First-principles data

Compound	Method	Result
platinum diarsenide (100) with a CaNb2O4 (100) overlayer	r²SCAN+rVV10	d_min (film–substrate) 2.61 Å; interfacial dipole shift -1.35 eV
lithium hydride (100) with a platinum (100) overlayer	r²SCAN+rVV10	d_min (film–substrate) 1.66 Å; interfacial dipole shift 4.14 eV
lead selenide (111) with a diyttrium carbide (0001) overlayer, coincidence cell 4	r²SCAN+rVV10	d_min (film–substrate) 2.78 Å; interfacial dipole shift 0.454 eV
Ga3PO7 (11-20) with a zirconium nitride (100) overlayer	r²SCAN+rVV10	d_min (film–substrate) 2.06 Å; interfacial dipole shift -2.96 eV
lithium orthotantalate (001) with a SrNb4O6 (001) overlayer	r²SCAN+rVV10	d_min (film–substrate) 2.09 Å; interfacial dipole shift -0.52 eV
magnesium germanium nitride (010) with a palladium (110) overlayer	r²SCAN+rVV10	d_min (film–substrate) 2.05 Å; interfacial dipole shift 0.42 eV
P6/mmm TaB2(10-12) on P4/nmm SrTiN2(001)	r²SCAN+rVV10	d_min (film–substrate) 1.54 Å; interfacial dipole shift 2.61 eV
barium stannate (110) with a PZT 50/50 (100) [perovskite (110)] overlayer, coincidence cell 2	r²SCAN+rVV10	d_min (film–substrate) 2.04 Å